First-principles data

r²SCAN+D3(BJ) gives BiSbS4 in P1 (P1 order with 60% unlike pairs) an energy of formation of -0.4 eV/atom. DFT (r2SCAN) predicts that Li₂AlBSe₄ in I-4 has a lowest optical phonon at the zone centre (negative if imaginary) of 84.78 cm⁻¹, a mean electronic relative permittivity of 5.108, a long-wavelength refractive index (mean over directions) of 2.260 and a birefringence (extraordinary less ordinary index) of 0.049. DFT (r2SCAN) gives NiPt3Zn2 in P4/mmm (remark: elastically unstable) an elastic constant (C11) of 140 GPa, an elastic constant (C12) of 273 GPa, an elastic constant (C13) of 185 GPa, an elastic constant (C33) of 283 GPa, an elastic constant (C44) of 98.6 GPa and an elastic constant (C66) of 123 GPa. optPBE-vdW gives PbGe₉ in I-4m2 (+1% (100) biaxial strain) a density of states within about 0.2 eV of the Fermi level of 0.095 states/eV per atom. DFT (r2SCAN) gives SrFeAl3 in Pm-3m a states at the Fermi level of 0.20 per eV per atom. DFT (r2SCAN) gives ScPt₆Al in P4/mmm an elastic constant (C11) of 321 GPa, an elastic constant (C12) of 187 GPa, an elastic constant (C13) of 188 GPa, an elastic constant (C33) of 326 GPa, an elastic constant (C44) of 115 GPa and an elastic constant (C66) of 110 GPa. r²SCAN + SOC gives NbVGa in Imma an orbital moments (spins along c, V) of -0.018 μB. r²SCAN+rVV10 predicts that Ba4In6Bi7 in Im-3m has a colour CIELAB (L*) of 82, a colour CIELAB (a*) of -1, a colour CIELAB (b*) of 0.00 and a colour CIELAB (C*) of 1. PBEsol+DMFT predicts that ordered Nb₀.₅Ta₀.₅Mo₂ in Cmmm has a largest lasting moment of a d shell in the paramagnet of 0.049 μB, a largest instantaneous moment of a d shell of 1.744 μB and a mass enhancement of the quasiparticles of 1.075. r²SCAN+rVV10 predicts that a film of TiRe(111) on Ag₄SiO₄(101) (remark: this method failed a lab check: work of separation) has a work of separation of 3.89 J/m². DFT (r2SCAN) gives Y₂Au₇Al₁₂ in P-3 a permittivity at 633 nm (ε1) of -4.5 and a permittivity at 633 nm (ε2) of 25. DFT (r2SCAN) gives Pt₃InO₆ in Cmmm a net moment of 0.0 μB/atom. r²SCAN+rVV10 gives a film of Re(0001) on KNdTe₂(0001) (remark: this method failed a lab check: work of separation) a work of separation of 0.401 J/m². DFT (PBEsol) gives ScPdP in F-43m an elastic constant C44 of 63.18 GPa, a Poisson's ratio (Hill average) of 0.350, a longitudinal speed of sound in a polycrystal of 5.705 km/s, a transverse speed of sound in a polycrystal of 2.740 km/s and an elastic Debye temperature of 354.5 K. DFT (PBEsol) gives Hf₄SnC₂Se in P-6m2 a density of states within about 0.2 eV of the Fermi level of 0.324 states/eV per atom, a shear modulus (Hill average) of 104.9 GPa, a Young's modulus (Hill average) of 257.3 GPa, an elastic constant C11 of 275.8 GPa, an elastic constant C12 of 79.37 GPa and an elastic constant C13 of 102.4 GPa. DFT (r2SCAN) gives FePd9Ag2 in P4/mmm a plasma frequency of 5.26 eV, a rms Fermi velocity of 4.27 ×10⁵ m/s, a resistivity times mean free path of 10.1 ×10⁻¹⁶ Ω m², a lowest plasma frequency of 5.14 eV, a highest plasma frequency of 5.32 eV and a resistivity times mean free path along best axis of 9.83 ×10⁻¹⁶ Ω m².